With r2SCAN+D3(BJ), we obtain for LiC2N3 in Cmcm, No. 63 a volume of 10.9 Å³ per atom.

With r2SCAN, we obtain for Nb2VN3 in R32, No. 155 (+0.8% [1-100] uniaxial strain) a volume of 10.2 Å³ per atom.

With PBEsol, we obtain for RbOsBr6 in R-3m, No. 166 (at p = 1 GPa) a volume of 32.3 Å³ per atom.

Calculations on PdAuZnAl in F-43m, No. 216 with r2SCAN yield a volume of 14.8 Å³ per atom.

With r2SCAN, we obtain for Y2GaN3 in C2/c, No. 15 a volume of 13.6 Å³ per atom.

With LDA, we obtain for ScPtCuIn in F-43m, No. 216 a volume of 16.1 Å³ per atom.

With r2SCAN, we obtain for Sc4Ga5Al in P4/m a volume of 18.5 Å³ per atom.

With r2SCAN, we obtain for Sr4Mg3Al in P4/mmm, No. 123 a volume of 35.2 Å³ per atom.

Calculations on CaCrMnP2 in I-4m2, No. 119 with HSE06 (remark: doubtful: it relaxed to a cell whose proportions differ from the given one's by over 8%) yield a volume of 17.8 Å³ per atom.

With r2SCAN, we obtain for Fe3NiPt12 in P4/mmm, No. 123 a volume of 14.6 Å³ per atom.

With AM05, we obtain for Ca2LaNbO6 in C2/m, No. 12 a volume of 14.2 Å³ per atom.

Calculations on Hg2SeS in I-42d with r2SCAN+rVV10 yield a volume of 27.2 Å³ per atom.

Calculations on Hf3Ti2In in Cmmm, No. 65 with r2SCAN+D3(BJ) yield a volume of 20.0 Å³ per atom.

Calculations on Sr2InSbO6 in P21/c with r2SCAN yield a volume of 13.4 Å³ per atom.

Calculations on MgIn3O in Pm-3m, No. 221 with HSE06 yield a volume of 22.5 Å³ per atom.

Calculations on Y2Pt in Pnma, No. 62 with r2SCAN yield a volume of 25.2 Å³ per atom.